DFT results

crystal & symmetry & method & result \\
\hline
CeAgTeS & R-3m & r2SCAN+rVV10 & μ_Ce 0.99 μB \\
intermetallic Sr$_{4}$Cu & I4/m & DFT (r2SCAN) & μ_Cu 0.04 μB \\
intermetallic MgCoZn$_{2}$ & I4/mmm & DFT (r2SCAN) & μ_Co 1.37 μB; μ_Zn -0.04 μB \\
VMoS4 & P-6m2 & r2SCAN+rVV10 & μ_V 0.90 μB \\